Computed values

compound & symmetry & method & result \\
\hline
TaNi5Cu2 & I4/mmm & DFT-r2SCAN & C11 299 GPa; C12 167 GPa; C13 180 GPa; C33 265 GPa; C44 120 GPa; C66 121 GPa \\
Hg2PCl2 & #12 & r2SCAN+rVV10 & C46 -1.7 GPa \\
Mg5ZrAu4 & #123 & DFT-r2SCAN & C11 116 GPa; C12 66.3 GPa; C13 73.9 GPa; C33 105 GPa; C44 61.0 GPa; C66 46.9 GPa \\
Sc2RhIrGa4 & #38 & DFT-r2SCAN & C11 137 GPa; C12 119 GPa; C13 98.3 GPa; C22 213 GPa; C23 95.0 GPa; C33 202 GPa \\
BaRuO4 & #14 & DFT-r2SCAN & C44 15.9 GPa; C55 10.4 GPa; C66 11.7 GPa; C15 0.7 GPa; C25 -3.4 GPa; C35 -2.2 GPa \\
LaMoO4F & #12 & DFT-r2SCAN & C44 8.9 GPa; C55 22.6 GPa; C66 4.4 GPa; C15 12.7 GPa; C25 -2.6 GPa; C35 1.5 GPa \\
Sc2RhCuIn4 & #38 & DFT-r2SCAN & C44 32.6 GPa; C55 55.5 GPa; C66 75.1 GPa \\
BeP2O6 & #14 & DFT-r2SCAN & C11 67.5 GPa; C12 -8.0 GPa; C13 26.2 GPa; C22 166 GPa; C23 24.5 GPa; C33 215 GPa \\
Y2RhAs & #38 & DFT-r2SCAN & C44 40.2 GPa; C55 62.6 GPa; C66 60.9 GPa \\
Ba3Al2S6 & #15 & r2SCAN+rVV10 & C44 15.5 GPa; C55 20.7 GPa; C66 20.0 GPa; C15 -1.5 GPa; C25 0.5 GPa; C35 -1.3 GPa \\
Ba2SiTe2S2 & #11 & r2SCAN+rVV10 & C44 20.5 GPa; C55 22.2 GPa; C66 13.7 GPa; C15 -12.4 GPa; C25 0.2 GPa; C35 7.5 GPa \\
Na10SrSn12 & #217 & DFT-r2SCAN & C11 34.2 GPa; C12 17.8 GPa; C44 16.3 GPa \\
Pt3Zn7 & #12 & DFT-r2SCAN & C44 62.3 GPa; C55 29.9 GPa; C66 59.7 GPa; C15 21.6 GPa; C25 2.5 GPa; C35 -21.5 GPa \\
Sr3BiO3Cl3 & Pnma & DFT-r2SCAN & C11 85.6 GPa; C12 31.6 GPa; C13 18.3 GPa; C22 89.1 GPa; C23 24.5 GPa; C33 34.8 GPa \\
Sc4Pd5Cu & P4/mmm & DFT-r2SCAN & C11 158 GPa; C12 110 GPa; C13 115 GPa; C33 147 GPa; C44 48.7 GPa; C66 58.7 GPa \\
Pd6Pt2Sn & #12 & DFT-r2SCAN & C46 1.5 GPa \\